First-principles data

| crystal | space group | theory | density of states at the Fermi level [per eV per atom] |
|---|---|---|---|
| Pd3TiZn | C2/m | DFT-r2SCAN | 0.45 |